r2SCAN+rVV10 gives Rb2PdI2Br4 (I4/mmm) a hole mass (in the ab plane) of 1.1 m_e and a hole mass (along c) of 0.98 m_e.
r2SCAN predicts that rhombohedral Li<sub>3</sub>SrOsN<sub>3</sub> (R-3, no. 148) has a hole mass (in the ab plane) of 2.6 m_e and a hole mass (along c) of 3.4 m_e.
r2SCAN gives Cu2MgSiSe4 (Pmn21) a hole mass (along a) of 0.41 m_e, a hole mass (along c) of 2.0 m_e and a hole mass (along b) of 2.9 m_e.
r2SCAN+rVV10 gives orthorhombic WO<sub>2</sub>F<sub>2</sub> (Cmcm, no. 63) a hole mass (along a) of 1.1 m_e and a hole mass (along b) of 1.2 m_e.
r2SCAN+U+rVV10 predicts that trigonal KPbVCl<sub>6</sub> (P312, no. 149) has a hole mass (in the ab plane) of 2.0 m_e and a hole mass (along c) of 4.7 m_e.
r2SCAN gives trigonal ZnPtPuO<sub>6</sub> (P-31c, no. 163) a hole mass (in the ab plane) of 16 m_e.
r2SCAN+rVV10 gives tetragonal Cu<sub>2</sub>BeSiTe<sub>4</sub> (I-42m, no. 121) a hole mass (in the ab plane) of 0.34 m_e and a hole mass (along c) of 0.39 m_e.
r2SCAN+U predicts that Co3Sn(PO4)4 (Pm) has a hole mass (along a) of 5.2 m_e and a hole mass (along b) of 6.2 m_e.
r2SCAN+U gives Fr2KNiF6 (I4/mmm) a hole mass (along c) of 2.0 m_e.
r2SCAN gives delafossite AgRhO<sub>2</sub> a hole mass (in the ab plane) of 1.9 m_e and a hole mass (along c) of 2.8 m_e.
r2SCAN+rVV10 gives trigonal Tl<sub>2</sub>SnAs<sub>2</sub>Se<sub>6</sub> (P-3, no. 147) a hole mass (in the ab plane) of 0.74 m_e and a hole mass (along c) of 1.3 m_e.
r2SCAN gives monoclinic CaAg<sub>2</sub>SnF<sub>8</sub> (P2/m, no. 10) a hole mass (along b) of 7.1 m_e and a hole mass (along c) of 10 m_e.
r2SCAN predicts that Na2Cu2US4 (C2/m) has a hole mass (along b) of 0.52 m_e.
r2SCAN gives trigonal AgPd<sub>2</sub>O<sub>3</sub> (P-3m1, no. 164) a hole mass (in the ab plane) of 1.2 m_e and a hole mass (along c) of 3.1 m_e.
r2SCAN predicts that rhombohedral NaPrS<sub>2</sub> (R-3m, no. 166) has a hole mass (in the ab plane) of 2.3 m_e and a hole mass (along c) of 0.83 m_e.
r2SCAN+rVV10 gives Rb2LaYS4 (P2/m) a hole mass (at 4° from a) of 0.74 m_e, a hole mass (along b) of 1.0 m_e and a hole mass (at 4° from the normal to the ab plane) of 4.2 m_e.